We ran a dielectric-dependent hybrid with spin–orbit coupling on SrTiO3/K0.5Ag0.5Ta0.5Nb0.5O3 on SrTiO3(001) and found that its hole barrier from the first layer into the second layer is -0.129 eV, its calculated band gap of the first layer is 3.447 eV and its calculated band gap of the second layer is 2.999 eV.
When a film of orthorhombic LaYO₃(100) on tetragonal AlInAs₂(112) [zincblende (110)] is calculated with r²SCAN+rVV10, the ideal work of separation is 1.66 J/m2, the closest atomic contact across the interface is 1.76 Å and the interface dipole (ID) is -1.22 eV.